First-principles data

r2SCAN run on W2Ni3Ir4 in C2/m finished: dip position in the reflection spectrum = 550 nm, minimum reflectance of the dip = 58 %
r2SCAN run on tetragonal Zr4NiZn in I422 finished: theoretical bandgap energy = 0.00 eV
r2SCAN run on B0.62La0.24Si0.07Ti0.07O1.57 glass (remark: a learned potential made the glass) finished: total dielectric constant (electronic + ionic) = 9.740
r2SCAN run on tetragonal V5W4Fe in P4/mmm finished: relative change in magnetic moment per unit volumetric strain, (dM/M)/(dV/V) = 3.19, bulk modulus under hydrostatic loading = 226 GPa
r2SCAN run on tetragonal Ag6CdGa in P4/mmm, using the Ag6ZnGa cell parameters finished: theoretical bandgap energy = 0.00 eV
r2SCAN run on Sr2TbPaO6 in P21/c (remark: 4f levels left out) finished: theoretical bandgap energy = 3.84 eV
r2SCAN with spin–orbit coupling run on orthorhombic C6H7O2P in Pna21 finished: valence-band spin splitting Δ_v = 0.00 meV, CB spin splitting = 0.00 meV
r2SCAN run on Sc5Ir6Ga in Immm finished: ratio of absorption cross-section to particle volume for a small sphere suspended in water at wavelengths of 400 to 700 nm = 20 μm²/μm³, ratio of absorption cross-section to particle volume for a small sphere suspended in water at wavelengths of 700 to 1350 nm = 4.1 μm²/μm³
HSE06 run on trigonal Ho2O2S in P-3m1, holes finished: S at carrier concentration 1e+18 cm⁻³ and T = 600 K = 687 μV K⁻¹, S at carrier concentration 1e+19 cm⁻³ and T = 600 K = 489 μV K⁻¹, S at carrier concentration 1e+20 cm⁻³ and T = 600 K = 292 μV K⁻¹, S at carrier concentration 1e+21 cm⁻³ and T = 600 K = 105 μV K⁻¹
r2SCAN run on hexagonal Hf2MnAl3 in P63/mmc finished: size of the spin moment per hafnium atom with spin-orbit interaction included = 0.15 Bohr magnetons, size of the spin moment per manganese atom with spin-orbit interaction included = 3.32 Bohr magnetons
r2SCAN+rVV10 with HSE06 band edges run on trigonal Cs2Sn(NH2)6 in P-3, substitutional Al on the Sn site (Al_{Sn}), chemical potential limit: equilibrium with host decomposition phases finished: formation energy (E_F = E_g/2) = 1.84 eV
r2SCAN run on cubic La7In in Fm-3m, uniaxial [110] strain of +4.5%, laterally clamped finished: lowest zone-center optical phonon frequency (negative if imaginary) = -33.65 cm⁻¹
PBEsol run on A15 Ti3Ir in Pm-3n, (310) surface finished: surface energy = 2.40 J m-2
r2SCAN run on tetragonal VWFe in P4/nmm finished: ρλ along the worst axis = 15.1 ×10⁻¹⁶ Ω m², spin polarization of the current = -12 %
r2SCAN run on monoclinic Cd4ZnSTeSe3 in C2 finished: atomic volume = 28.0 Å³/atom
LDA run on monoclinic Cu3AsTe2Se2 in C2 finished: DOS near E_F (about ±0.2 eV) = 0.363 states/eV per atom
r2SCAN+rVV10 with HSE06 band edges run on Sr2SnS4(010) grown on Ba2HfS4(001) finished: band offset VBM(Sr2SnS4) − VBM(Ba2HfS4) = -0.55 eV, band offset CBM(Sr2SnS4) − CBM(Ba2HfS4) = 1.41 eV
r2SCAN+rVV10 run on cubic TiRhCu4 in F-43m finished: ΔE_f = -0.19 eV/atom
r2SCAN run on monoclinic HfRhP in P21/m finished: Hf 5d electron count per atom (filled states) = 3.1, hafnium 5d band centre (filled states only, Fermi level at zero) = -3.58 eV, Rh 4d electron count per atom (filled states) = 8.2, rhodium 4d band centre (filled states only, Fermi level at zero) = -3.48 eV, P 3p electron count per atom (filled states) = 3.6, phosphorus 3p band centre (filled states only, Fermi level at zero) = -5.39 eV
r2SCAN shifted to the HSE06 gap run on hexagonal K3ReF8 in P63mc finished: photon energy hν at the 1 per micron onset of direct absorption = 3.72 eV, theoretical absorption threshold measured from the band-gap energy = 0.00 eV, photon energy hν at the 10 per micron onset of direct absorption = 7.14 eV, direct-transition absorption coefficient α(589 nm) = 0.00 per μm, ideal solar cell efficiency η (thickness L = 0.5 μm, direct absorption) = 0.2 %
G0W0@r2SCAN run on trigonal PbNi2Re2TeO14 in P3, start: r²SCAN finished: QP gap E_g from r2SCAN-based G0W0 = 3.03 eV, smallest direct QP gap between same-spin bands from single-shot GW on r2SCAN = 3.12 eV, CBM spin splitting (G0W0, r²SCAN starting point) = 0.00 eV, valence band edge spin splitting (G0W0 on r2SCAN) = 0.12 eV
r2SCAN+rVV10 run on orthorhombic Pb2SBr2 in Cmcm, free-standing 2D crystal, number of layers: 1 finished: surface electron affinity (EA) = 3.27 eV
r2SCAN with spin–orbit coupling run on monoclinic FeRuP4 in P2/m (remark: The undoped crystal's own electrons and holes change the coefficient by 10 μV/K or more up to 10¹⁹ per cm³ at 600 K and up to 10²⁰ at 900 K, and the second set's often at heavier doping and lower temperature too. Those values hang on the gap, and on giving electrons and holes the same relaxation time. r2SCAN usually makes a gap too narrow. HSE06 gives these bands a gap of 1.11 eV) finished: relaxation-time-normalized electrical conductivity of the undoped crystal along its most conductive axis at 300 K = 0.00041 ×10¹⁸ per Ω m s, relaxation-time-normalized electrical conductivity of the undoped crystal along its most conductive axis at 600 K = 0.15 ×10¹⁸ per Ω m s, relaxation-time-normalized electrical conductivity of the undoped crystal along its most conductive axis at 900 K = 1.3 ×10¹⁸ per Ω m s, second-highest principal conductivity over scattering time at 300 K without doping = 0.00028 ×10¹⁸ per Ω m s, second-highest principal conductivity over scattering time at 600 K without doping = 0.10 ×10¹⁸ per Ω m s, second-highest principal conductivity over scattering time at 900 K without doping = 0.97 ×10¹⁸ per Ω m s
r2SCAN+D4 run on orthorhombic I3F in Cmc21 finished: m_e* = 0.42 m_e